r2SCAN run on trigonal dititanium carbide (Ti2C) [P-3m1] finished: E_above_hull = 53 meV atom⁻¹, cohesive energy (E_coh) = 6.36 eV per atom, total density of states (TDOS) at EF = 0.58 per eV per atom, γ_band = 4.11 mJ/(mol K²), crystal density = 4.49 g/cm^3
r2SCAN run on tetragonal Ag3La2Sc [P4/mmm] finished: E_above_hull = 31 meV atom⁻¹, cohesive energy (E_coh) = 3.65 eV per atom, total density of states (TDOS) at EF = 0.92 per eV per atom, γ_band = 13.08 mJ/(mol K²), crystal density = 7.21 g/cm^3